InHf3N (Cmcm) by the RPA on formation and cohesion (on r2SCAN's orbitals) (remark: from fcc In) → ΔEf^RPA -0.85 eV atom⁻¹